Simulation summary

1. ordered Cd0.75Zn0.25Se (space group Amm2, No. 38): HSE06 volume of the conventional unit cell (16 atoms) 439.4 Å³
2. Ag2AlGaGeO6 (space group C2, No. 5): PBEsol volume of the conventional unit cell 270.1 Å³, number of formula units Z 2